First-principles data

At the DFT-PBEsol level, YFe4Si2 in #58 shows a unit cell volume (14 atoms) of 182.6 Å³.
At the r2SCAN+rVV10 level, InGaSnTe in #9 shows a unit cell volume (Z = 4) of 520.2 Å³ and a volume per atom of 32.51 Å³.